pyrite-type MgTe2 [Pa-3]; r²SCAN+rVV10; mass density 5.31 g/cm3; energy above the lowest-energy combination of other phases -30 meV/atom; cohesive energy Ec 2.99 eV/atom
ZrSnO3 [Amm2]; r²SCAN+rVV10; mass density 5.96 g/cm3; energy above the lowest-energy combination of other phases 193 meV/atom; cohesive energy Ec 6.27 eV/atom
melt-quenched amorphous (HfO2)0.575(Y2O3)0.198(SiO2)0.228; r²SCAN+rVV10 (remark: a learned potential made the glass); ρ 6.719 g/cm3; modulus of elasticity in tension 122.707 GPa; average cation coordination number 5.962; average bond length 2.119 Å; E_form -3.631 eV/atom
FeCoPdMn [I-4m2]; DFT (PBEsol); mass density 9.502 g/cm3; mean distance to the closest neighbouring atom 2.563 Å; lattice parameter a 3.676 Å; unit cell dimension c 7.143 Å; average of the 12 shortest interatomic distances from the Co site 2.575 Å
RbInS2 [R-3m]; r2SCAN meta-GGA; mass density 4.318 g/cm3; mean distance to the closest neighbouring atom 2.829 Å; lattice parameter a 3.929 Å; unit cell dimension c 22.82 Å; average of the 6 shortest interatomic distances from the Rb site 3.293 Å
Gd3Te4 [I-43d]; r2SCAN meta-GGA; mass density 7.81 g/cm3; energy above the lowest-energy combination of other phases 86 meV/atom; cohesive energy Ec 4.58 eV/atom; total density of states (TDOS) at EF 1.03 per eV per atom
NdScSb [I4/mmm]; r²SCAN+rVV10; mass density 6.32 g/cm3
melt-quenched amorphous (ZnO)0.586(SnO2)0.309(Ga2O3)0.105; r²SCAN+rVV10 (remark: a learned potential made the glass); ρ 5.802 g/cm3; modulus of elasticity in tension 104.533 GPa; average cation coordination number 4.749; average bond length 1.996 Å; E_form -1.711 eV/atom
amorphous Ge35Sb34Se31; r²SCAN+rVV10 (remark: a learned potential made the glass); ρ 5.358 g/cm3; modulus of elasticity in tension 35.620 GPa; mean coordination number ⟨r⟩ 3.090; average bond length 2.614 Å; E_form -0.012 eV/atom
Pd4Au3Bi [I4/mmm]; r²SCAN+rVV10; mass density 15.19 g/cm3; energy above the lowest-energy combination of other phases 13 meV/atom; cohesive energy Ec 4.14 eV/atom; total density of states (TDOS) at EF 0.46 per eV per atom
CaY8Ni3F32 [C2/m]; r²SCAN+U; mass density 4.30 g/cm3; energy above the lowest-energy combination of other phases 67 meV/atom
MgZrO3 [R3c]; r2SCAN meta-GGA; mass density 4.74 g/cm3; energy above the lowest-energy combination of other phases 49 meV/atom; cohesive energy Ec 6.56 eV/atom
TaNb2O5 [Cm]; r2SCAN meta-GGA; mass density 7.79 g/cm3; energy above the lowest-energy combination of other phases 78 meV/atom; cohesive energy Ec 7.03 eV/atom
Au2CuAgS8 [P2]; HSE06 hybrid DFT; mass density 5.606 g/cm3; mean distance to the closest neighbouring atom 2.166 Å; lattice parameter a 7.818 Å; unit-cell edge length b 4.356 Å; unit cell dimension c 7.868 Å; β (conventional cell) 114.7 degrees
La3PSe2 [Immm]; r2SCAN meta-GGA; mass density 5.94 g/cm3; energy above the lowest-energy combination of other phases 5 meV/atom; cohesive energy Ec 5.55 eV/atom; total density of states (TDOS) at EF 0.44 per eV per atom
melt-quenched amorphous Si0.9Zr0.1O0.2N1.2; r²SCAN+rVV10 (remark: a learned potential made the glass); ρ 3.314 g/cm3; modulus of elasticity in tension 217.499 GPa; average cation coordination number 4.185; average bond length 1.792 Å; E_form -1.374 eV/atom
Ca2MgCdZr2Ti2O12 [P42]; r2SCAN meta-GGA; mass density 4.89 g/cm3; energy above the lowest-energy combination of other phases 51 meV/atom; cohesive energy Ec 6.31 eV/atom
HfFe3Co4 [Im-3m]; r2SCAN meta-GGA; mass density 9.67 g/cm3; energy above the lowest-energy combination of other phases 100 meV/atom; cohesive energy Ec 5.08 eV/atom; total density of states (TDOS) at EF 0.39 per eV per atom
Fe4Ga11Ge [P2/m]; r2SCAN meta-GGA; mass density 7.08 g/cm3; energy above the lowest-energy combination of other phases 28 meV/atom; cohesive energy Ec 3.43 eV/atom; total density of states (TDOS) at EF 0.15 per eV per atom
HgCu2SbSe4 [I-42m]; r2SCAN meta-GGA; mass density 6.251 g/cm3; mean distance to the closest neighbouring atom 2.484 Å; lattice parameter a 5.893 Å; unit cell dimension c 11.71 Å; average distance from Se to its 4 nearest neighbors 2.554 Å
AlSb [P42/mnm]; r²SCAN+rVV10; mass density 4.03 g/cm3; vs experimental value: AlSb (F-43m): density = 4218 kg/m³, or 4.218 g/cm³ (298 K)
W2Fe21B6 [Fm-3m]; r2SCAN meta-GGA; mass density 8.81 g/cm3; energy above the lowest-energy combination of other phases 53 meV/atom; cohesive energy Ec 5.32 eV/atom; total density of states (TDOS) at EF 0.43 per eV per atom
Ta12CrAl5C6 [P-62m]; r2SCAN meta-GGA; mass density 11.72 g/cm3; energy above the lowest-energy combination of other phases 60 meV/atom; cohesive energy Ec 7.31 eV/atom; total density of states (TDOS) at EF 0.39 per eV per atom
Ta3Co4Cu [Pmmm]; DFT (PBEsol); mass density 13.56 g/cm3; mean distance to the closest neighbouring atom 2.538 Å; lattice parameter a 3.396 Å; unit-cell edge length b 3.864 Å; unit cell dimension c 7.861 Å; mean first-shell distance ⟨R⟩ for the Co site 2.728 Å
melt-quenched amorphous Si20Sb25Te55 (at.%); a learned potential; ρ 5.031 g/cm3; number density of atoms 28.521 atoms/nm³; average coordination 2.847
monoclinic RbTaO3 [C2/m]; r2SCAN meta-GGA; mass density 6.27 g/cm3; energy above the lowest-energy combination of other phases -14 meV/atom; cohesive energy Ec 6.30 eV/atom
Ag2BeSiSe4 [I-4]; r2SCAN meta-GGA; mass density 5.29 g/cm3; energy above the lowest-energy combination of other phases 17 meV/atom; cohesive energy Ec 3.52 eV/atom
PbCdUO6 [P312]; r2SCAN meta-GGA; mass density 8.73 g/cm3; energy above the lowest-energy combination of other phases 88 meV/atom; cohesive energy Ec 4.94 eV/atom
Mg7In2 [P-31m]; r2SCAN meta-GGA; mass density 3.24 g/cm3; energy above the lowest-energy combination of other phases 51 meV/atom; cohesive energy Ec 1.91 eV/atom; total density of states (TDOS) at EF 0.33 per eV per atom
La2Co4Cu5Ag [Pmmm]; r2SCAN meta-GGA; mass density 8.31 g/cm3; cohesive energy Ec 4.11 eV/atom; total density of states (TDOS) at EF 0.469 per eV per atom
melt-quenched amorphous Sb23Te77 (at.%); r²SCAN+rVV10 (remark: a learned potential made the glass); ρ 5.894 g/cm3; modulus of elasticity in tension 21.786 GPa; mean coordination number ⟨r⟩ 2.569; average bond length 2.914 Å; E_form 0.043 eV/atom
Ni2CoGe [F-43m]; DFT (PBEsol); mass density 9.436 g/cm3; mean distance to the closest neighbouring atom 2.423 Å; lattice parameter a 5.596 Å; average of the 8 shortest interatomic distances from the Ni site 2.423 Å